Computed values

We ran r²SCAN+U on BMg2O5V (Pbam) and found that its electrons per atom (filled shells, V 3d) is 3.1, its band centre from the valence band top (filled shells, V 3d) is -2.37 eV, its electrons per atom (filled shells, B 2p) is 1.0, its band centre from the valence band top (filled shells, B 2p) is -6.51 eV, its electrons per atom (filled shells, O 2p) is 5.2 and its band centre from the valence band top (filled shells, O 2p) is -4.52 eV. We ran r2SCAN on InMgSn6 (P4/mmm) and found that its electrons per atom (filled shells, Sn 5p) is 2.5 and its band centre from the Fermi level (filled shells, Sn 5p) is -3.26 eV. We ran r2SCAN on Ga4LaPdRu2 (R-3m) and found that its electrons per atom (filled shells, La 5d) is 2.1, its band centre from the Fermi level (filled shells, La 5d) is -1.88 eV, its electrons per atom (filled shells, La 4f) is 0.1, its band centre from the Fermi level (filled shells, La 4f) is -1.40 eV, its electrons per atom (filled shells, Ru 4d) is 7.5 and its band centre from the Fermi level (filled shells, Ru 4d) is -1.91 eV. We ran r2SCAN on AlBaIrZn2 (P4/mmm) and found that its electrons per atom (filled shells, Al 3p) is 2.6 and its band centre from the Fermi level (filled shells, Al 3p) is -2.78 eV. We ran r²SCAN+rVV10 on PbCd2Cl6 (P-31m) and found that its electrons per atom (filled shells, Pb 6s) is 2.0, its band centre from the valence band top (filled shells, Pb 6s) is -5.86 eV, its electrons per atom (filled shells, Pb 6p) is 1.2, its electrons per atom (filled shells, Cd 4d) is 10, its band centre from the valence band top (filled shells, Cd 4d) is -6.90 eV and its electrons per atom (filled shells, Cl 3p) is 5.6. We ran r²SCAN+rVV10 on La6PdTe5 (C2/m) and found that its electrons per atom (filled shells, La 5d) is 2.2, its band centre from the Fermi level (filled shells, La 5d) is -2.62 eV, its electrons per atom (filled shells, La 4f) is 0.2, its band centre from the Fermi level (filled shells, La 4f) is -2.33 eV, its electrons per atom (filled shells, Pd 4d) is 9.2 and its band centre from the Fermi level (filled shells, Pd 4d) is -3.34 eV. When Ba3Mg4Pd4 (Immm) is calculated with r2SCAN, the electrons per atom (filled shells, Ba 5p) is 6.0, the band centre from the Fermi level (filled shells, Ba 5p) is -13.76 eV, the electrons per atom (filled shells, Pd 4d) is 9.7 and the band centre from the Fermi level (filled shells, Pd 4d) is -2.81 eV. When CuNi3Pd2Te8 (R3m) is calculated with r2SCAN, the electrons per atom (filled shells, Cu 3d) is 9.7, the band centre from the Fermi level (filled shells, Cu 3d) is -3.03 eV, the electrons per atom (filled shells, Ni 3d) is 8.8, the band centre from the Fermi level (filled shells, Ni 3d) is -2.54 eV, the electrons per atom (filled shells, Pd 4d) is 9.2 and the band centre from the Fermi level (filled shells, Pd 4d) is -3.58 eV. We ran r2SCAN on Ga2In5Sn2 (C2/m) and found that its electrons per atom (filled shells, Ga 4p) is 2.2, its band centre from the Fermi level (filled shells, Ga 4p) is -3.42 eV, its electrons per atom (filled shells, Sn 5s) is 1.5, its band centre from the Fermi level (filled shells, Sn 5s) is -6.61 eV, its electrons per atom (filled shells, Sn 5p) is 2.4 and its band centre from the Fermi level (filled shells, Sn 5p) is -2.94 eV. We ran r²SCAN+rVV10 on AsBi2Sb (R-3m) and found that its electrons per atom (filled shells, Sb 5p) is 3.4, its band centre from the Fermi level (filled shells, Sb 5p) is -2.48 eV, its electrons per atom (filled shells, As 4s) is 1.8, its band centre from the Fermi level (filled shells, As 4s) is -10.47 eV, its electrons per atom (filled shells, As 4p) is 3.6 and its band centre from the Fermi level (filled shells, As 4p) is -2.68 eV. When Rb3Y2AcSe6 (C2/m) is calculated with r²SCAN+rVV10, the electrons per atom (filled shells, Se 4p) is 4.9 and the band centre from the valence band top (filled shells, Se 4p) is -1.26 eV. When HPtZr (P4/nmm) is calculated with r2SCAN, the electrons per atom (filled shells, Zr 4d) is 3.0, the band centre from the Fermi level (filled shells, Zr 4d) is -3.32 eV, the electrons per atom (filled shells, Pt 5d) is 8.9, the band centre from the Fermi level (filled shells, Pt 5d) is -3.43 eV, the electrons per atom (filled shells, H 1s) is 1.2 and the band centre from the Fermi level (filled shells, H 1s) is -5.97 eV. We ran r2SCAN on PtRh2Ta2 (C2/m) and found that its electrons per atom (filled shells, Ta 5d) is 3.9, its band centre from the Fermi level (filled shells, Ta 5d) is -3.00 eV, its electrons per atom (filled shells, Rh 4d) is 8.2, its band centre from the Fermi level (filled shells, Rh 4d) is -3.03 eV, its electrons per atom (filled shells, Pt 5d) is 8.8 and its band centre from the Fermi level (filled shells, Pt 5d) is -4.28 eV. We ran r²SCAN+rVV10 on Cl5PbTl3 (P41) and found that its electrons per atom (filled shells, Cl 3p) is 5.4 and its band centre from the valence band top (filled shells, Cl 3p) is -1.91 eV. We ran r2SCAN on Cu7Y2Zn3 (P2/m) and found that its electrons per atom (filled shells, Y 4d) is 2.4, its band centre from the Fermi level (filled shells, Y 4d) is -2.41 eV, its electrons per atom (filled shells, Cu 3d) is 9.8, its band centre from the Fermi level (filled shells, Cu 3d) is -3.22 eV, its electrons per atom (filled shells, Zn 3d) is 10 and its band centre from the Fermi level (filled shells, Zn 3d) is -7.48 eV. We ran r2SCAN on Ag4Ga3Sr2Zn (P-4m2) and found that its electrons per atom (filled shells, Ag 4d) is 9.8, its band centre from the Fermi level (filled shells, Ag 4d) is -5.22 eV, its electrons per atom (filled shells, Zn 3d) is 10, its band centre from the Fermi level (filled shells, Zn 3d) is -7.52 eV, its electrons per atom (filled shells, Ga 4s) is 1.5 and its band centre from the Fermi level (filled shells, Ga 4s) is -6.22 eV. We ran r2SCAN on Zr6RhBi (Pm-3) and found that its electrons per atom (filled shells, Zr 4d) is 3.1, its band centre from the Fermi level (filled shells, Zr 4d) is -1.38 eV, its electrons per atom (filled shells, Rh 4d) is 8.2, its band centre from the Fermi level (filled shells, Rh 4d) is -2.31 eV, its electrons per atom (filled shells, Bi 6s) is 1.6 and its band centre from the Fermi level (filled shells, Bi 6s) is -11.93 eV. When As3Cu4PSr2 (P-4m2) is calculated with r2SCAN, the electrons per atom (filled shells, Cu 3d) is 9.7, the band centre from the Fermi level (filled shells, Cu 3d) is -3.18 eV, the electrons per atom (filled shells, As 4s) is 1.7, the band centre from the Fermi level (filled shells, As 4s) is -11.20 eV, the electrons per atom (filled shells, As 4p) is 4.3 and the band centre from the Fermi level (filled shells, As 4p) is -3.31 eV. When Al5Ba3SnSr2 (P-6m2) is calculated with r2SCAN, the electrons per atom (filled shells, Sn 5p) is 4.1 and the band centre from the Fermi level (filled shells, Sn 5p) is -0.93 eV. When Ac2RhCl (R-3m) is calculated with r²SCAN+rVV10, the electrons per atom (filled shells, Ac 6d) is 1.9, the band centre from the Fermi level (filled shells, Ac 6d) is -2.41 eV, the electrons per atom (filled shells, Ac 5f) is 0.3, the band centre from the Fermi level (filled shells, Ac 5f) is -2.79 eV, the electrons per atom (filled shells, Rh 4d) is 8.3 and the band centre from the Fermi level (filled shells, Rh 4d) is -2.71 eV. We ran r2SCAN on In2Sc3Zn (P4/mmm) and found that its electrons per atom (filled shells, In 5p) is 2.5 and its band centre from the Fermi level (filled shells, In 5p) is -2.58 eV. When C8H12BGaIN4S2 (C2/m) is calculated with r²SCAN+rVV10, the electrons per atom (filled shells, S 3p) is 4.3, the band centre from the valence band top (filled shells, S 3p) is -2.50 eV, the electrons per atom (filled shells, I 5p) is 5.4 and the band centre from the valence band top (filled shells, I 5p) is -1.42 eV. When GaGd3O (Pm-3m) is calculated with r2SCAN, the electrons per atom (filled shells, Ga 4p) is 2.4, the band centre from the Fermi level (filled shells, Ga 4p) is -1.85 eV, the electrons per atom (filled shells, O 2p) is 4.8 and the band centre from the Fermi level (filled shells, O 2p) is -6.46 eV. We ran r²SCAN+U on Cs2F7InV2 (I4/mmm) and found that its electrons per atom (filled shells, Cs 5p) is 5.9, its band centre from the valence band top (filled shells, Cs 5p) is -9.12 eV, its electrons per atom (filled shells, In 5s) is 1.9, its band centre from the valence band top (filled shells, In 5s) is -3.23 eV, its electrons per atom (filled shells, In 5p) is 0.4 and its band centre from the valence band top (filled shells, In 5p) is -6.17 eV. We ran r2SCAN on AsRh2Sr2 (C2/c) and found that its electrons per atom (filled shells, Rh 4d) is 8.7, its band centre from the Fermi level (filled shells, Rh 4d) is -2.12 eV, its electrons per atom (filled shells, As 4s) is 1.7, its band centre from the Fermi level (filled shells, As 4s) is -11.75 eV, its electrons per atom (filled shells, As 4p) is 3.8 and its band centre from the Fermi level (filled shells, As 4p) is -4.04 eV. We ran r²SCAN+rVV10 on C14H14CoN8O2 (P21/c) and found that its electrons per atom (filled shells, N 2p) is 3.2, its band centre from the valence band top (filled shells, N 2p) is -5.38 eV, its electrons per atom (filled shells, H 1s) is 0.6 and its band centre from the valence band top (filled shells, H 1s) is -6.31 eV. When As3Cr4P (Pmm2) is calculated with r2SCAN, the electrons per atom (filled shells, Cr 3d) is 4.9, the band centre from the Fermi level (filled shells, Cr 3d) is -2.76 eV, the electrons per atom (filled shells, As 4s) is 1.6, the band centre from the Fermi level (filled shells, As 4s) is -11.67 eV, the electrons per atom (filled shells, As 4p) is 3.8 and the band centre from the Fermi level (filled shells, As 4p) is -3.74 eV. When Ga3InMg3 (C2/m) is calculated with r2SCAN, the electrons per atom (filled shells, Ga 4p) is 2.7 and the band centre from the Fermi level (filled shells, Ga 4p) is -2.82 eV. When O8RbS2U (P63/mmc) is calculated with r²SCAN+U, the electrons per atom (filled shells, S 3p) is 1.2, the band centre from the valence band top (filled shells, S 3p) is -9.25 eV, the electrons per atom (filled shells, O 2p) is 4.8 and the band centre from the valence band top (filled shells, O 2p) is -5.97 eV. When CoGeMn2 (Imm2) is calculated with r2SCAN, the electrons per atom (filled shells, Ge 4p) is 3.4 and the band centre from the Fermi level (filled shells, Ge 4p) is -4.51 eV. We ran r2SCAN on Ge2InNbO8 (I-4m2) and found that its electrons per atom (filled shells, Ge 4p) is 0.9, its band centre from the valence band top (filled shells, Ge 4p) is -3.83 eV, its electrons per atom (filled shells, Nb 4d) is 2.4, its band centre from the valence band top (filled shells, Nb 4d) is -3.58 eV, its electrons per atom (filled shells, O 2p) is 4.9 and its band centre from the valence band top (filled shells, O 2p) is -2.25 eV. When Nb4Co4Si7 (I4/mmm) is calculated with r2SCAN, the electrons per atom (filled shells, Nb 4d) is 4.4, the band centre from the Fermi level (filled shells, Nb 4d) is -2.81 eV, the electrons per atom (filled shells, Co 3d) is 8.0, the band centre from the Fermi level (filled shells, Co 3d) is -2.36 eV, the electrons per atom (filled shells, Si 3p) is 2.8 and the band centre from the Fermi level (filled shells, Si 3p) is -4.54 eV.